Simulation summary

Fr₂Np(AsO₄)₂ in I4₁/amd by r2SCAN+U -> absolute local spin moment on Np including SOC 2.57 μB, total ms (with SOC) 2.87 μB per formula unit
WCoRu in Ima2 by DFT (r2SCAN) -> absolute local spin moment on Co including SOC 0.46 μB, absolute local spin moment on Ru including SOC 0.15 μB, total ms (with SOC) 0.52 μB per formula unit